Computed values

DFT (r2SCAN) run on KAlSi3O8 [P-1] finished: E_above_hull = 0.0 meV/atom, cohesive energy E_c = 6.21 eV per atom, mass density = 2.54 g/cc; vs observed: cohesive energy = 5.8108 eV per atom (microcline, 298 K, thermochemical), density = 2.56 g/cm³ (microcline, single crystal, 298 K)
r2SCAN+rVV10 run on Cs3GdP2S8 [P21] finished: E_above_hull = 0.0 meV/atom, cohesive energy E_c = 4.03 eV per atom, mass density = 3.68 g/cc
DFT (r2SCAN) run on Ti2NiPtSn2 [Pm] finished: E_above_hull = 16 meV/atom, cohesive energy E_c = 5.11 eV per atom, mass density = 8.78 g/cc, formation energy with SOC = -0.740 eV per atom
r2SCAN+rVV10 run on Sr6AuP2N [P2_1/c] finished: E_above_hull = 98 meV/atom, cohesive energy E_c = 3.67 eV per atom, mass density = 4.53 g/cc, formation energy with SOC = -0.928 eV per atom
r2SCAN+rVV10 run on InAl3Te4 [P6_3mc] finished: E_above_hull = 15 meV/atom, cohesive energy E_c = 3.42 eV per atom, mass density = 4.54 g/cc, formation energy with SOC = -0.424 eV per atom
r2SCAN+rVV10 run on C26H38N2 [P-1] finished: E_above_hull = 104 meV/atom, cohesive energy E_c = 4.62 eV per atom, mass density = 1.17 g/cc
r2SCAN+rVV10 run on C8H5NO6 [C2/c] finished: E_above_hull = 345 meV/atom, cohesive energy E_c = 5.21 eV per atom, mass density = 1.69 g/cc
r2SCAN+rVV10 run on BiCu2InSe4 [I-42m] finished: E_above_hull = 90 meV/atom, cohesive energy E_c = 3.38 eV per atom, mass density = 6.17 g/cc, formation energy with SOC = -0.321 eV per atom
r2SCAN+rVV10 run on FrTl5Cl6 [C2/m] finished: E_above_hull = 46 meV/atom, mass density = 5.97 g/cc, formation energy with SOC = -1.271 eV per atom
DFT (r2SCAN) run on RaTc2O8 [C2/m] finished: E_above_hull = 0.0 meV/atom, cohesive energy E_c = 5.30 eV per atom, mass density = 4.85 g/cc, formation energy with SOC = -1.964 eV per atom
DFT (r2SCAN) run on Cs2CaZn2O4 [C2/m] finished: E_above_hull = 32 meV/atom, cohesive energy E_c = 3.82 eV per atom, mass density = 5.27 g/cc
r2SCAN+rVV10 run on C5H11NO2S [P2_1] finished: E_above_hull = 98 meV/atom, cohesive energy E_c = 4.27 eV per atom, mass density = 1.43 g/cc
r2SCAN+rVV10 run on K6PbI8 [Fm-3m] finished: E_above_hull = 6 meV/atom, cohesive energy E_c = 2.85 eV per atom, mass density = 3.57 g/cc, formation energy with SOC = -1.467 eV per atom
DFT (r2SCAN) run on CaLa2ZrO6 [R3] finished: E_above_hull = 23 meV/atom, cohesive energy E_c = 6.90 eV per atom, mass density = 5.59 g/cc
r2SCAN+rVV10 run on CeGeI6 [C2/m] finished: E_above_hull = 106 meV/atom, cohesive energy E_c = 3.02 eV per atom, mass density = 4.97 g/cc, formation energy with SOC = -0.874 eV per atom
r2SCAN+rVV10 run on FrBCl4 [Pmn2_1] finished: E_above_hull = 0.0 meV/atom, mass density = 3.36 g/cc, formation energy with SOC = -1.597 eV per atom